Calculated properties

crystal  space group  functional  remark  result
Ru2NiAl3  Cmmm, no. 65  OFR2  -  unit cell volume 152.6 Å³; number of atoms in the cell 12
ThSnTe3  P21/m  DFT-HSE06  -  unit cell volume (10 atoms) 340.3 Å³
Al2SeSCl2  P-1, no. 2  r²SCAN+D3(BJ)  -  unit cell volume 299.6 Å³; number of formula units Z 2
GeH3AsO6  Pc, no. 7  r²SCAN+rVV10  -  unit cell volume 169.8 Å³; number of atoms in the cell 22; volume per atom 7.720 Å³
K3SiTe3  C2/m, no. 12  r²SCAN+rVV10  -  unit cell volume (Z = 4) 1024 Å³
K2SrSiO4  I-42m, no. 121  AM05  -  unit cell volume 267.8 Å³; number of atoms in the cell 16
HfZrTi6Mn4  I4/mmm, no. 139  PET-OMat-S (machine-learned potential)  -  unit cell volume (24 atoms) 371.0 Å³
GaSb  Pa-3, no. 205  DFT-PBEsol  -  unit cell volume (16 atoms) 416.0 Å³; volume per atom 26.00 Å³
ZrTi2Pt2NiGe3  Cm, no. 8  DFT-HSE06  -  unit cell volume 309.6 Å³; number of formula units Z 2; volume per atom 17.20 Å³
V2NbGa2  P4/mbm, no. 127  DFT-r2SCAN  -  unit cell volume 148.9 Å³; number of atoms in the cell 10; volume per atom 14.89 Å³
YPd3Ga2  P6/mmm, no. 191  DFT-r2SCAN  -  unit cell volume 104.9 Å³; number of atoms in the cell 6; volume per atom 17.48 Å³
CoNiTi2O6  R3, no. 146  DFT-PBEsol  not the ground state  unit cell volume (hexagonal axes) 296.4 Å³; number of atoms in the cell 30